First-principles data

Within HISS, Al2Se2Te (Immm, orthorhombic) (remark: without LO-TO splitting) is found to have a highest Γ-point phonon frequency of 345 1/cm.

CsF(110) (Fm-3m) covered by SrAu2O4(100) (I41/a) was studied in r2SCAN+rVV10, where its ideal work of separation (W_sep) equals 0.96 J/m^2, its shortest nearest-neighbour distance across the interface equals 2.04 Å and its interfacial dipole shift equals 2.52 eV.

Ge3F8 (P21/c, monoclinic) was studied in r2SCAN+rVV10 shifted to the HSE06 gap, where its threshold energy for direct absorption of 1 per micrometer equals 5.97 eV, its calculated onset energy in excess of the band gap E_g equals 0.10 eV, its threshold energy for direct absorption of 10 per micrometer equals 6.38 eV, its linear absorption coefficient (direct transitions, 589 nm) equals 0.00 per μm and its theoretical maximum power conversion efficiency of a 0.5 μm thick solar cell from direct absorption equals 0.0 %.

Within DFT-HSE06, the point defect Pd_S (q = 0) (next to 1 Ag and 3 V) in V2PdAgS4 (P-3m1, trigonal) (simulation box of 32 atoms) is found to have an electronic density of states near the Fermi level (within about 0.4 eV) of 0.241 states/eV per atom.

La3Y7 (C2/m, monoclinic) was studied in DFT-r2SCAN, where its lanthanum 5d density of states at the Fermi energy per eV per lanthanum atom equals 0.90, its lanthanum 4f density of states at the Fermi energy per eV per lanthanum atom equals 0.12 and its yttrium 4d density of states at the Fermi energy per eV per yttrium atom equals 1.00.

CaAgIn3 (P21/m, monoclinic) was studied in DFT-r2SCAN, where its volume-normalized absorption cross section of a small nanosphere in water (400–700 nm) equals 12 μm²/μm³ and its volume-normalized absorption cross section of a small nanosphere in water (700–1350 nm) equals 3.6 μm²/μm³.

Sr3Lu2Fe2Nb2As2N6S (I4/mmm, tetragonal) (double counting: fixed, bands: r2scan, kelvin: 600) was studied in r2SCAN+DMFT at 600 K with a fixed double counting, paramagnetic, where its gap in the paramagnetic DMFT spectral function equals 0.0 eV.

C12H12S4 (C2/m, monoclinic) (P = 4.5 GPa) was studied in rVV10, where its volume per atom equals 9.3 Å³ per atom.

Within DFT-r2SCAN, magnesium germanium phosphide (I-42d, tetragonal) is found to have a k²_max (thickness-shear mode) of 0.5 %, a largest thin-film piezoelectric coefficient e_31,f of 0.19 C/m2 and a maximum energy harvesting figure of merit of 0.4 GPa.

Within DFT-HSE06, Ta migration by the interstitial mechanism in Ge (Fd-3m) (diamond-cubic, charge +2, unpaired electrons: 3) is found to have a migration barrier for 3D diffusion of 1.42 eV.

MnNi2CuN (P4/mmm, tetragonal) was studied in DFT-r2SCAN, where its average net Bader charge per Mn atom equals 1.00 e, its average net Bader charge per Ni atom equals 0.28 e, its average net Bader charge per Cu atom equals -0.18 e and its average net Bader charge per N atom equals -1.38 e.

Ni10InSn5 (Immm, orthorhombic) was studied in PET-OMat-S (machine-learned potential) (remark: doubtful: the cell and its end members may not have kept one structure), where its formation energy referenced to the Cmmm phases of Ni5In3 and Ni5Sn3 equals -0.199 meV per atom.

BaPd4As2 (Cmmm, orthorhombic) was studied in DFT-r2SCAN, where its principal component of the electric field gradient at the barium site equals -6.73 ×10²¹ V/m², its asymmetry parameter of the electric field gradient at Ba equals 0.22, its size of the Ba NMR quadrupolar coupling C_Q equals 38.4 MHz, its highest NQR transition frequency for Ba equals 19.3 MHz, its principal component of the electric field gradient at the arsenic site equals 10.1 ×10²¹ V/m² and its asymmetry parameter of the electric field gradient at As equals 0.43.

Within DFT-HSE06, BaScIn2 (P4/mmm, tetragonal) is found to have a bulk elastic modulus of 41 GPa.

Within DFT-r2SCAN, SrCu2Ga3 (Cmcm) is found to have a G of 49.6 GPa, a Young's modulus (Y) of 123 GPa, a ν of 0.24, a ρ_calc of 6.57 g/cc, a modulus of hydrostatic compression of 78.3 GPa and an elastic anisotropy index Aᵁ of 0.17.

Sc4Pt3Ga (R-3m) was studied in DFT-r2SCAN, where its (ρλ)_max (worst transport axis) equals 18.6 ×10⁻¹⁶ Ω m².

CoCl3 (C2/m) was studied in G0W0+BSE, where its E_opt (first bright exciton) equals 3.940 eV, its lowest photon energy hν with α ≥ 10 μm⁻¹ equals 3.946 eV, its reflectance (589 nm) equals 14.56 % and its index of refraction at 589 nm equals 2.234.

TaNb5 (Cmmm, orthorhombic) was studied in DFT-r2SCAN, where its volume per atom equals 18.0 Å³ per atom.

Within r2SCAN+rVV10, C22H12F8N6NiO2 (P-1) is found to have a per-atom electron population of the occupied N(2p) states of 3.8, a mean energy of the filled nitrogen 2p states measured from the valence band edge of -4.73 eV, a per-atom electron population of the occupied H(1s) states of 0.7, a mean energy of the filled hydrogen 1s states measured from the valence band edge of -5.55 eV, a per-atom electron population of the occupied F(2p) states of 5.1 and a mean energy of the filled fluorine 2p states measured from the valence band edge of -7.04 eV.

Within r2SCAN with spin–orbit coupling, conduction electrons in aluminum nitride (R3m, rhombohedral) is found to have a maximum PF/τ at room temperature of 8.7 ×10¹⁰ W/(m K² s), a maximum PF/τ at 600 K of 23 ×10¹⁰ W/(m K² s) and a maximum PF/τ at 900 K of 38 ×10¹⁰ W/(m K² s).

As substituting for Sb in CaPtSb (Pnma) (12.5% As) was studied in BEEF-vdW, where its electronic density of states near the Fermi level (within about 0.4 eV) equals 0.416 states/eV per atom.

sodium hexachloropalladate(IV) (R-3, rhombohedral) was studied in r2SCAN+rVV10, where its energy separation between the two highest valence bands equals 0.03 eV.

Within DFT-PBEsol, Ba2SrNa (Pmmm, orthorhombic) (at the lattice parameters of Ba2SrCa) is found to have a mean nearest-neighbour (NN) spacing of 4.047 Å and a mean distance between the sodium site and the 8 closest atoms of 4.050 Å.

Within DFT-r2SCAN, PdGaTeO6 (C2/c, monoclinic) is found to have an average net Bader charge per Pd atom of 1.42 e, an average net Bader charge per Ga atom of 2.02 e, an average net Bader charge per Te atom of 3.40 e and an average net Bader charge per O atom of -1.14 e.

Cs5P5Se12 (P-4, tetragonal) (after r2SCAN+rVV10 structural relaxation) was studied in HSE06 with spin-orbit coupling, where its calculated min. direct gap equals 2.37 eV. In the lab, it shows an optical gap of 2.17 eV (approximate, absorption edge).

C13H10N4Te5 (C2, monoclinic) was studied in PET-OMAD-S+D3(BJ) (machine-learned potential) (remark: doubtful: it relaxed to a cell whose proportions differ from the given one's by over 8%), where its volume per atom equals 13.6 Å³ per atom.

Within DFT-r2SCAN, ordered CsNaSe0.5Te0.5 (P4mm, tetragonal) (remark: without LO-TO splitting) is found to have a highest Γ-point phonon frequency of 180 1/cm.

Within DFT-r2SCAN, BaCu6Sn2 (P4/mmm) is found to have a plasma energy of 4.89 eV, a root-mean-square Fermi velocity of 7.17 ×10⁵ m/s, a ρ·λ of 15.5 ×10⁻¹⁶ Ω m², a smallest principal plasma frequency of 4.69 eV, a largest principal plasma frequency of 4.98 eV and a resistivity scaling figure of merit ρλ for the best axis of 14.5 ×10⁻¹⁶ Ω m².

a-SiO2–Y2O3–Sc2O3–Al2O3 (58.2 mol% SiO2, 26.2 mol% Y2O3, 10.6 mol% Sc2O3, 5 mol% Al2O3) was studied in DFT-HSE06 (remark: a learned potential made the glass), where its calculated E_g including tail states equals 5.667 eV.

Hf5Fe4Ru (P4/mmm) was studied in DFT-r2SCAN (remark: metallic, and in good metals electrons carry most of the heat), where its K/G equals 1.88, its longitudinal acoustic velocity equals 4.71 km s⁻¹, its transverse wave speed c_T equals 2.63 km s⁻¹, its Debye velocity equals 2.93 km s⁻¹, its Θ_D equals 348 K and its minimum lattice thermal conductivity equals 0.88 W/(m K).

Within DFT-HSE06, Ti2V4O9 (P-3c1, trigonal) is found to have a calculated E_gap of 1.63 eV.

amorphous Si89B11 oxide was studied in r2SCAN+rVV10 (remark: a learned potential made the glass), where its volumetric mass density equals 2.156 g/cc, its Young's modulus (Y) equals 57.407 GPa, its mean cationic coordination number ⟨CN⟩ equals 3.898, its mean bond length ⟨d⟩ equals 1.600 Å and its formation energy per atom equals -2.913 eV per atom.